Calculated properties

Compound  Symmetry  Functional  Result
F6Fr3Lu  I4/m, no. 87  DFT-r2SCAN  mean Fr Bader volume 41.2 Å^3; mean Lu Bader volume 11.8 Å^3; mean F Bader volume 18.0 Å^3
Ce3O3S2  Pnma, no. 62  DFT-r2SCAN  mean Ce Bader volume 17.7 Å^3; mean O Bader volume 13.6 Å^3; mean S Bader volume 26.9 Å^3
C8H24N6NiO4  P-1  r2SCAN+rVV10  mean N Bader volume 10.0 Å^3; mean H Bader volume 5.7 Å^3; mean Ni Bader volume 9.3 Å^3; mean C Bader volume 8.1 Å^3; mean O Bader volume 15.9 Å^3
MgNi2Sb2Zr  I-42d, no. 122  DFT-r2SCAN  mean Mg Bader volume 6.0 Å^3; mean Zr Bader volume 14.7 Å^3; mean Ni Bader volume 17.1 Å^3; mean Sb Bader volume 28.7 Å^3
MgNbNi4  F-43m  DFT-r2SCAN  mean Mg Bader volume 5.2 Å^3; mean Nb Bader volume 15.5 Å^3; mean Ni Bader volume 13.7 Å^3
Sr3In2Ga2  C2/m  DFT-r2SCAN  mean Sr Bader volume 22.5 Å^3; mean In Bader volume 45.1 Å^3; mean Ga Bader volume 30.0 Å^3
Bi2CaIn3  C2/c, no. 15  r2SCAN+rVV10  mean Ca Bader volume 15.3 Å^3; mean In Bader volume 27.8 Å^3; mean Bi Bader volume 36.8 Å^3
AlCuMg  Fmmm, no. 69  DFT-r2SCAN  mean Mg Bader volume 6.6 Å^3; mean Cu Bader volume 23.8 Å^3; mean Al Bader volume 16.6 Å^3
C16H22N2  P-1, no. 2  r2SCAN+rVV10  mean C Bader volume 9.2 Å^3; mean H Bader volume 6.3 Å^3; mean N Bader volume 15.3 Å^3
Ni3PtSe8  R-3m, no. 166  r2SCAN+rVV10  mean Ni Bader volume 10.4 Å^3; mean Pt Bader volume 17.2 Å^3; mean Se Bader volume 24.1 Å^3
Ca3HoSb3  Cc  r2SCAN+rVV10  mean Ca Bader volume 15.1 Å^3; mean Ho Bader volume 18.9 Å^3; mean Sb Bader volume 46.7 Å^3
LaHf2Ni9  R-3m  DFT-r2SCAN  mean La Bader volume 18.7 Å^3; mean Hf Bader volume 13.6 Å^3; mean Ni Bader volume 13.0 Å^3